{"formula": "In5Ti2", "case": "(100) thin film, ~10 Å thick, outermost In replaced by Zn", "xc": "PBEsol+DMFT", "Sommerfeld constant [mJ/(mol K²)]": 29.575}
{"formula": "Al3Pd12W", "sg": "P4/mmm", "xc": "r2SCAN meta-GGA", "energy above the ground-state hull [meV/atom]": 37, "energy of cohesion [eV per atom]": 4.72, "total DOS at the Fermi energy [per eV per atom]": 0.46, "unrenormalised electronic heat capacity coefficient [mJ/(mol K²)]": 17.4, "volumetric mass density [g cm⁻³]": 10.94, "formation enthalpy with spin-orbit coupling [eV per atom]": -0.473}
{"formula": "Y2GaPb5", "sg": "P4/mmm", "case": "element: Y", "xc": "a learned potential, harmonic, at constant volume, without any electrons' part, on a structure that the potential relaxed and DFT didn't", "harmonic phonon heat capacity at 298 K calculated with a machine-learned potential [J/(mol K)]": 196.8}
{"formula": "Pd2Te", "sg": "Pnma", "xc": "r2SCAN meta-GGA", "energy above the ground-state hull [meV/atom]": 30, "energy of cohesion [eV per atom]": 3.80, "total DOS at the Fermi energy [per eV per atom]": 0.49, "unrenormalised electronic heat capacity coefficient [mJ/(mol K²)]": 3.45, "volumetric mass density [g cm⁻³]": 9.89, "formation enthalpy with spin-orbit coupling [eV per atom]": -0.300}
{"formula": "NbAu2Co", "sg": "P4/mmm", "xc": "PBEsol+DMFT", "Sommerfeld constant [mJ/(mol K²)]": 26.432}
{"formula": "Bi4AuPd3Sr2", "sg": "P-4m2", "xc": "r2SCAN+rVV10", "energy above the ground-state hull [meV/atom]": 41, "energy of cohesion [eV per atom]": 3.71, "total DOS at the Fermi energy [per eV per atom]": 0.41, "unrenormalised electronic heat capacity coefficient [mJ/(mol K²)]": 9.7, "volumetric mass density [g cm⁻³]": 9.88, "formation enthalpy with spin-orbit coupling [eV per atom]": -0.546}
{"formula": "Al3RhIr2", "sg": "Cmmm", "case": "-2% (001) biaxial strain", "xc": "PBEsol+DMFT", "Sommerfeld constant [mJ/(mol K²)]": 5.130}
{"formula": "ZnCoZrSc", "sg": "P4mm", "xc": "r2SCAN meta-GGA", "energy above the ground-state hull [meV/atom]": 22, "energy of cohesion [eV per atom]": 4.32, "total DOS at the Fermi energy [per eV per atom]": 0.43, "unrenormalised electronic heat capacity coefficient [mJ/(mol K²)]": 4.08, "volumetric mass density [g cm⁻³]": 6.24}
{"formula": "In5PtPdSr", "sg": "Imm2", "xc": "r2SCAN meta-GGA", "energy above the ground-state hull [meV/atom]": 26, "energy of cohesion [eV per atom]": 3.54, "total DOS at the Fermi energy [per eV per atom]": 0.28, "unrenormalised electronic heat capacity coefficient [mJ/(mol K²)]": 5.28, "volumetric mass density [g cm⁻³]": 8.46, "formation enthalpy with spin-orbit coupling [eV per atom]": -0.587}
{"formula": "Sc6V24C25", "sg": "C2/m", "xc": "a learned potential, harmonic, at constant volume, without any electrons' part, on a structure that the potential relaxed and DFT didn't", "harmonic phonon heat capacity at 298 K calculated with a machine-learned potential [J/(mol K)]": 941}
{"formula": "MnCsI3", "sg": "P63/mmc", "xc": "r2SCAN+U+rVV10", "vibrational entropy at 50 K [J/(mol K)]": 72.0, "vibrational entropy at 100 K [J/(mol K)]": 141.5, "vibrational entropy at 200 K [J/(mol K)]": 222.5, "vibrational entropy at 298 K [J/(mol K)]": 271.0, "vibrational entropy at 600 K [J/(mol K)]": 357.5, "vibrational entropy at 1000 K [J/(mol K)]": 421.0}
{"formula": "In4TiZr3Sc4", "sg": "C2/m", "xc": "PBEsol+DMFT", "Sommerfeld constant [mJ/(mol K²)]": 65.32}